DFT results

| Compound | Symmetry | Method | Bandgap calculated using HSE06 with SOC [eV] |
|---|---|---|---|
| Ga2Te3 | Cc, #9 | HSE06 with spin-orbit coupling | 1.05 |